Simulation summary

| Compound | Space group | System | Functional | Remark | Result |
|---|---|---|---|---|---|
| tetragonal Co4MgSn6 (001) surface | I-42m | film thickness 14.0 Å | DFT-r2SCAN | - | electronic density of states near the Fermi level (within about 0.2 eV) 0.532 states/eV per atom |
| cubic La3OSn | Pm-3m | - | DFT-r2SCAN | - | electronic density of states near the Fermi level (within about 0.2 eV) 0.861 states/eV per atom; Voigt–Reuss–Hill shear modulus 36.73 GPa; aggregate Young's modulus Y (VRH) 94.77 GPa; second-order elastic constant C11 131.5 GPa; second-order elastic constant C12 47.12 GPa; second-order elastic constant C44 33.47 GPa |
| trigonal TaTi3Zn2 | P-3m1 | - | r²SCAN+SOC | - | electronic density of states near the Fermi level (within about 0.2 eV) 1.184 states/eV per atom |
| rhombohedral C3Zn2Zr5 | R-3m | - | r²SCAN+SOC | - | electronic density of states near the Fermi level (within about 0.2 eV) 0.517 states/eV per atom |
| Pd2Al | Pnma | (001) surface, 7.8 Å film | HSE03 | - | electronic density of states near the Fermi level (within about 0.2 eV) 0.287 states/eV per atom |
| rhombohedral NiPd2Sn4 | R-3m | - | DFT-PBEsol | - | electronic density of states near the Fermi level (within about 0.2 eV) 0.371 states/eV per atom; Voigt–Reuss–Hill shear modulus 37.25 GPa; aggregate Young's modulus Y (VRH) 100.3 GPa; second-order elastic constant C11 147.8 GPa; second-order elastic constant C12 98.22 GPa; second-order elastic constant C13 78.11 GPa |
| hexagonal Au4PtSr | P-6m2 | - | DFT-r2SCAN | - | electronic density of states near the Fermi level (within about 0.2 eV) 0.266 states/eV per atom |
| orthorhombic ordered Hf0.5Zr0.5B2 | Pmmm | - | AM05 | - | electronic density of states near the Fermi level (within about 0.2 eV) 0.093 states/eV per atom |
| tetragonal Co6MnTi | P4/mmm | - | LDA+SOC | doubtful | electronic density of states near the Fermi level (within about 0.2 eV) 1.343 states/eV per atom; highest spin magnetic moment among all atomic sites 2.516 μ_B; maximum on-site orbital magnetic moment (absolute value) 0.058 μ_B |
| Na2MoF6 | P-31m | +1.5% biaxial strain in the (10-10) plane, other dimensions held | DFT-PBEsol | - | electronic density of states near the Fermi level (within about 0.2 eV) 0.878 states/eV per atom; electron spin polarization in an energy window around E_F 100 %; highest spin magnetic moment among all atomic sites 1.689 μ_B |
| hexagonal AgCuNi2O4 | P-6m2 | - | optB88-vdW | - | electronic density of states near the Fermi level (within about 0.2 eV) 0.543 states/eV per atom; electron spin polarization in an energy window around E_F 71.83 %; highest spin magnetic moment among all atomic sites 0.706 μ_B |
| hexagonal CSiTi2 | P63/mmc | +0.5% (0001) biaxial strain | DFT-HSE06 | doubtful | electronic density of states near the Fermi level (within about 0.2 eV) 0.281 states/eV per atom |